Crystal & Space group & Method & Cell volume [Å³] & Number of formula units Z \\
\hline
strontium thorium plutonium arsenide Sr3Th2PuAs6 & C2/m & r2SCAN+rVV10 & 692.2 & 2 \\